First-principles data

* C13H10N2O (P21): r2SCAN+rVV10 formation enthalpy -0.10 eV/atom